First-principles data

[vdW-DF-cx] Bi2Mg2Te5 (P-3m1): total spin moment per formula unit = 0.00 μB
[HSE06] TiTe2 (I4/mmm, No. 139) (remark: another spin order may be lower): total spin moment per formula unit = 1.33 μB
[PBEsol+SOC] NpNi2Ge2 (I4/mmm) (remark: not the ground state; doubtful): total spin moment per formula unit = 0.06 μB
[r²SCAN] Sc4SeS4 (P-1, No. 2): total spin moment per formula unit = 0.00 μB
[r2SCAN+rVV10] CdHf2 (I4/mmm, No. 139): total spin moment per formula unit = 0.00 μB
[r2SCAN+rVV10] Zr6CuBi6S19Cl5 (P21/m, No. 11): total spin moment per formula unit = 0.00 μB
[r2SCAN+rVV10] Ag3Na2RbSb2 (R-3m, No. 166): total spin moment per formula unit = 0.00 μB
[r²SCAN] Bi2BaO4 (Cmme, No. 67): total spin moment per formula unit = 0.00 μB
[r²SCAN] CoSr2C4 (P-1, No. 2): total spin moment per formula unit = 0.00 μB
[r2SCAN+U] KNi3(PO4)(P2O7) (P21/c): total spin moment per formula unit = 0.00 μB
[r²SCAN] Sc4GeTe3 (I4/mmm, No. 139): total spin moment per formula unit = 0.00 μB
[r2SCAN+rVV10] Cd4Mg6Cu15Sb5O30 (P-1, No. 2): total spin moment per formula unit = 0.00 μB
[r²SCAN] SnRhMgLi (F-43m, No. 216): total spin moment per formula unit = 0.00 μB
[HSE06] Sr2PbO4 (I4/mmm): total spin moment per formula unit = 0.00 μB
[r²SCAN] Lu2Ru3Zn3 (R-3m): total spin moment per formula unit = 0.00 μB
[r²SCAN] CrPd4CuGa2 (P4/mmm): total spin moment per formula unit = 4.52 μB
[r²SCAN] Zn2AuPd8 (C2/m, No. 12): total spin moment per formula unit = 0.00 μB
[r²SCAN] Ta5B6 (Cmmm, No. 65): total spin moment per formula unit = 0.00 μB
[r2SCAN+rVV10] CrLi2Cl6 (P312, No. 149): total spin moment per formula unit = 2.00 μB
[HSE06] SnCoCa (P4/nmm, No. 129) (remark: other calculations of this phase find no net moment): total spin moment per formula unit = 1.89 μB
[r²SCAN] NaAsSeS (Cc, No. 9): total spin moment per formula unit = 0.00 μB
[r²SCAN] PrPaNi2In (Cmmm) (remark: 4f moments left out): total spin moment per formula unit = 0.00 μB
[r²SCAN] Sr7SnB6O18 (R-3, No. 148): total spin moment per formula unit = 0.00 μB
[optB88-vdW] MnTa2NbO8 (Imm2) (remark: not the ground state): total spin moment per formula unit = 4.00 μB
[r2SCAN+rVV10] SnYF7 (P21, No. 4): total spin moment per formula unit = 0.00 μB
[HSE06] Al12Sr8PoO24Se (P-43m, No. 215): total spin moment per formula unit = 0.00 μB
[r²SCAN] Eu3Si4P6 (P21/m) (remark: the magnetic order is undecided): total spin moment per formula unit = 20.93 μB
[r²SCAN] Rh3HoB2 (P6/mmm, No. 191) (remark: 4f moments left out): total spin moment per formula unit = 0.00 μB
[r²SCAN] Pd3MnLa2P4 (P-4m2, No. 115): total spin moment per formula unit = 0.00 μB
[PBEsol+SOC] Fe2Sb3 (R-3c, No. 167) (remark: other calculations of this phase find no net moment): total spin moment per formula unit = 0.92 μB
[PBEsol] Pt4Ni3Fe2 (Fmm2, No. 42) (remark: another spin order may be lower): total spin moment per formula unit = 9.15 μB
[r2SCAN+rVV10] KMn2Se3 (C2/m): total spin moment per formula unit = 0.00 μB